First-principles data

formula, space group, theory, remark, result
BaSrBi2O6, P2_1, HSE06 + SOC, -, undoped carriers of each sign (600 K) 4.7e+15 per cm³; undoped carriers of each sign (900 K) 2.3e+17 per cm³
AgHgAsS3, Cc, r2SCAN + SOC, -, undoped carriers of each sign (900 K) 1.7e+16 per cm³
AuAsO3, C2/m, r2SCAN + SOC, "The undoped crystal's own electrons and holes change the coefficient by 10 μV/K or more up to 10²⁰ per cm³ at 300 K, up to 10²⁰ at 600 K and up to 10²¹ at 900 K, and the second set's often at heavier doping and lower temperature too. Those values, of which some even have their sign reversed, hang on the overlap, and on giving electrons and holes the same relaxation time. r2SCAN can close a real gap. HSE06 gives these bands a gap of 0.30 eV", undoped carriers of each sign (300 K) 3.3e+19 per cm³; undoped carriers of each sign (600 K) 9.1e+19 per cm³; undoped carriers of each sign (900 K) 1.6e+20 per cm³
Cu2InAlSeS3, P1, r2SCAN + SOC, "The undoped crystal's own electrons and holes change the coefficient by 10 μV/K or more up to 10¹⁸ per cm³ at 900 K, and the second set's often at heavier doping and lower temperature too. Those values hang on the gap, and on giving electrons and holes the same relaxation time. r2SCAN usually makes a gap too narrow. HSE06 gives these bands a gap of 1.87 eV", undoped carriers of each sign (600 K) 2e+15 per cm³; undoped carriers of each sign (900 K) 1.2e+17 per cm³
La3SnO6, Cmc2_1, HSE06 + SOC, -, undoped carriers of each sign (300 K) 6.5e+19 per cm³; undoped carriers of each sign (600 K) 1.3e+20 per cm³; undoped carriers of each sign (900 K) 1.9e+20 per cm³
BaTiN2, P4/nmm, HSE06 + SOC, -, undoped carriers of each sign (900 K) 3.9e+15 per cm³
Hf3N4, C2/m, HSE06 + SOC, -, undoped carriers of each sign (900 K) 1.4e+15 per cm³
BaSrMgAsP, Cmc2_1, HSE06 + SOC, -, undoped carriers of each sign (900 K) 5.6e+15 per cm³